Calculated properties

Crystal & Space group & Functional & Remark & Magnetic moment per formula unit [μB] \\
\hline
TlSbO$_3$ & P6$_3$22, #182 & r2SCAN+rVV10 & - & 0.00 \\
CaLaFeO4 & I4mm & HSE & - & 0.00 \\
LaMnNi$_4$ & Cmmm, #65 & r²SCAN & - & 4.88 \\
Ba2V2O7 & Cmcm & PBE+U & - & 0.00 \\
Au$_2$Be & Pnnm, #58 & r²SCAN & - & 0.00 \\
CdCoF4 & Cmmm & vdW-DF-cx & another spin order may be lower & 3.0 \\
CoPt$_5$ & P4/mmm, #123 & HSE & - & 4.39 \\
HfMn$_3$Ga$_8$ & P3m1, #156 & BLYP & another spin order may be lower & 10.19 \\
MgIn2Se4 & I-4 & r2SCAN+rVV10 & - & 0.00 \\
CoCu2 & P-3m1 & GGA-PBEsol & - & 1.43 \\
CrCoO$_3$ & R3c, #161 & vdW-DF-cx & not the ground state & 0.00 \\
Ca$_{10}$Al$_3$Ti$_4$Ta$_3$Si$_{10}$O$_{50}$ & P-1, #2 & r²SCAN & - & 0.00 \\
Mn$_8$Ni$_3$Zn$_5$ & Pm-3m, #221 & r²SCAN & - & 32.10 \\
CrSi$_2$ & P4/mmm, #123 & SCAN & not the ground state & 1.86 \\
BiFeO$_3$ & R-3c, #167 & LDA+U & other calculations of this phase find no net moment & 5.0 \\
FeInF6 & R-3 & GGA-PBEsol & not the ground state & 5.00 \\
tetragonal TlSe & - & HSEsol & - & 0.00 \\
Cd$_3$CoSe$_2$S$_2$ & Amm2, #38 & optB88-vdW & another spin order may be lower & 3.00 \\
MgCu$_2$Ga$_3$ & Immm, #71 & r²SCAN & - & 0.00 \\
FePdNi2 & R3m & r2SCAN+rVV10 & another spin order may be lower & 4.83 \\
BaUO$_4$ & Pbcm, #57 & r2SCAN+rVV10 & - & 0.00 \\
Sr$_2$AlUO$_6$ & P2$_1$/c, #14 & r²SCAN & the magnetic order is undecided & 0.00 \\
LiTlNpF6 & P-31c & r²SCAN & - & 0.00 \\
K$_4$LiAlO$_4$ & I222, #23 & r²SCAN & - & 0.00 \\